DFT results

Crystal & Space group & Theory & Remark & Result & experiment \\
\hline
Ta4V5B8 & I4/m & r2SCAN meta-GGA & - & ρ 10.00 g/cm³; decomposition energy ΔE_d (compound minus competing phases) 99 meV per atom; E_coh 6.94 eV atom⁻¹; N(E_F) 0.26 per eV per atom & - \\
Cd4AlPTe4 & P21 & r2SCAN+rVV10 & - & ρ 5.40 g/cm³; decomposition energy ΔE_d (compound minus competing phases) 34 meV per atom; E_coh 2.79 eV atom⁻¹ & - \\
Tl2BeCl4 & Pnma & r2SCAN+rVV10 & - & ρ 5.21 g/cm³; decomposition energy ΔE_d (compound minus competing phases) -13 meV per atom; E_coh 3.46 eV atom⁻¹ & - \\
cobalt-hafnium-gallium metallic glass (75 at.% Co, 19 at.% Hf and 6 at.% Ga) & - & r2SCAN meta-GGA & a learned potential made the glass & mass density 10.562 g/cm³; mean coordination number (MCN) 12.445; average bond length d_avg 2.637 angstrom; energy of formation ΔE_f -0.082 eV atom⁻¹ & - \\
amorphous Ge23Sb11Ag10Te56 & - & r2SCAN+rVV10 & a learned potential made the glass & mass density 5.94 g/cm³ & - \\
a-Si24.2Al16.8O30.1N28.9 & - & r2SCAN+rVV10 & a learned potential made the glass & mass density 2.92 g/cm³ & - \\
CoRu3 & P63/mmc & DFT-LDA & - & ρ 12.27 g/cm³; decomposition energy ΔE_d (compound minus competing phases) 36 meV per atom; N(E_F) 0.93 per eV per atom & - \\
MoTe7S4O27F & P1 & r2SCAN+rVV10 & - & ρ 4.52 g/cm³; decomposition energy ΔE_d (compound minus competing phases) 42 meV per atom; E_coh 4.17 eV atom⁻¹ & - \\
YPd2Sn & Fm-3m & r2SCAN meta-GGA & - & ρ 9.06 g/cm³; decomposition energy ΔE_d (compound minus competing phases) 29 meV per atom; E_coh 4.77 eV atom⁻¹; N(E_F) 0.46 per eV per atom & - \\
Al6SbAsTe4 & C2/m & DFT (PBEsol) & - & ρ 5.254 g/cm³; mean nearest-neighbour distance 2.737 angstrom; unit cell dimension a 6.927 angstrom; unit-cell edge length b 12.11 angstrom; unit-cell parameter c 6.935 angstrom; conventional unit-cell parameter β 109.2 degrees & - \\
Co3Ni4Pt & P2/m & DFT (PBEsol) & - & ρ 11.38 g/cm³; mean nearest-neighbour distance 2.433 angstrom; unit cell dimension a 5.020 angstrom; unit-cell edge length b 3.529 angstrom; unit-cell parameter c 5.568 angstrom; conventional unit-cell parameter β 116.2 degrees & - \\
a-Al18.7Si9Zr5.2Hf4.5O57N5.6 & - & r2SCAN+rVV10 & a learned potential made the glass & mass density 4.143 g/cm³; elastic modulus 120.857 GPa; average number of nearest neighbors per cation 4.723; average bond length d_avg 1.880 angstrom; energy of formation ΔE_f -3.064 eV atom⁻¹ & - \\
amorphous Sb22Te59Se19 & - & r2SCAN+rVV10 & a learned potential made the glass & mass density 5.685 g/cm³; elastic modulus 21.336 GPa; mean coordination number (MCN) 2.487; average bond length d_avg 2.802 angstrom; energy of formation ΔE_f 0.007 eV atom⁻¹ & - \\
a-Si-Y-Al-O (cation ratio Si:Y:Al = 60:29:11) & - & r2SCAN+rVV10 & a learned potential made the glass & mass density 3.371 g/cm³; elastic modulus 83.176 GPa; average number of nearest neighbors per cation 4.777; average bond length d_avg 1.923 angstrom; energy of formation ΔE_f -3.250 eV atom⁻¹ & - \\
a-(Al0.72La0.28)2O3 & - & r2SCAN+rVV10 & a learned potential made the glass & mass density 4.29 g/cm³ & - \\
tetragonal Nb5Ge3 & - & r2SCAN meta-GGA & - & ρ 8.50 g/cm³; decomposition energy ΔE_d (compound minus competing phases) 13 meV per atom; E_coh 6.02 eV atom⁻¹; N(E_F) 0.45 per eV per atom & density = 8.55 g/cm³ (W5Si3 type, X-ray density) \\
amorphous As39Te61 & - & r2SCAN+rVV10 & a learned potential made the glass & mass density 5.435 g/cm³; energy of formation ΔE_f 0.118 eV atom⁻¹ & - \\
Ta3ZnSi5 & C2 & DFT-LDA & - & ρ 9.69 g/cm³; decomposition energy ΔE_d (compound minus competing phases) 74 meV per atom; N(E_F) 0.27 per eV per atom & - \\
amorphous Mg51Si49 oxide & - & a learned potential & - & mass density 2.619 g/cm³; number density 78.553 atoms/nm³; coordination number averaged over all cations 4.375 & - \\
Tm6IO12 & R-3 & r2SCAN meta-GGA & - & ρ 8.90 g/cm³; decomposition energy ΔE_d (compound minus competing phases) -31 meV per atom; N(E_F) 0.03 per eV per atom & - \\
VMoN2 & Amm2 & r2SCAN meta-GGA & - & ρ 7.807 g/cm³; mean nearest-neighbour distance 2.094 angstrom; unit cell dimension a 2.806 angstrom; unit-cell edge length b 5.461 angstrom; unit-cell parameter c 9.710 angstrom; ⟨d_NN⟩ (V site, 6-fold coordination) 2.100 angstrom & - \\
a-Si20.7Al14.8Ti3.5O41.4N19.5 & - & a learned potential & - & mass density 2.793 g/cm³; number density 80.627 atoms/nm³; coordination number averaged over all cations 4.180 & - \\
a-IGZO (Zn:In:Ga = 62:24:14) & - & r2SCAN+rVV10 & a learned potential made the glass & mass density 5.94 g/cm³ & - \\
a-Zr28.3La7.5O57.2N7.1 & - & r2SCAN+rVV10 & a learned potential made the glass & mass density 5.67 g/cm³ & - \\
cadmium hafnate (CdHfO3) & R-3 & r2SCAN meta-GGA & - & ρ 8.57 g/cm³; decomposition energy ΔE_d (compound minus competing phases) 25 meV per atom; E_coh 5.95 eV atom⁻¹ & - \\
Re3FeB4 & Pm & r2SCAN meta-GGA & - & ρ 14.19 g/cm³; mean nearest-neighbour distance 2.025 angstrom; unit cell dimension a 4.356 angstrom; unit-cell edge length b 2.970 angstrom; unit-cell parameter c 5.952 angstrom; conventional unit-cell parameter β 90.89 degrees & - \\
NaPtAlO4 & Imma & r2SCAN meta-GGA & - & ρ 6.60 g/cm³; decomposition energy ΔE_d (compound minus competing phases) -9 meV per atom; E_coh 5.00 eV atom⁻¹ & - \\
α-cristobalite aluminium orthophosphate & - & r2SCAN meta-GGA & - & ρ 2.30 g/cm³; decomposition energy ΔE_d (compound minus competing phases) 8 meV per atom; E_coh 5.91 eV atom⁻¹ & density = 2.28 g/cm³ (orthorhombic (pseudotetragonal), calculated from X-ray cell) \\
Rh2RuTe6 & C2/m & r2SCAN+rVV10 & - & ρ 8.44 g/cm³; decomposition energy ΔE_d (compound minus competing phases) 3 meV per atom; E_coh 4.16 eV atom⁻¹; N(E_F) 0.13 per eV per atom & - \\
CuNi2CrO6 & P21/m & r2SCAN+U & - & ρ 5.19 g/cm³; decomposition energy ΔE_d (compound minus competing phases) 54 meV per atom; N(E_F) 0.09 per eV per atom & - \\
Y2ThO4ClF & P-3m1 & r2SCAN meta-GGA & - & ρ 6.05 g/cm³; decomposition energy ΔE_d (compound minus competing phases) 60 meV per atom; E_coh 6.97 eV atom⁻¹ & - \\
Cu2CdSn3S8 & R-3m & r2SCAN meta-GGA & - & ρ 4.61 g/cm³; decomposition energy ΔE_d (compound minus competing phases) -6 meV per atom; E_coh 3.52 eV atom⁻¹ & - \\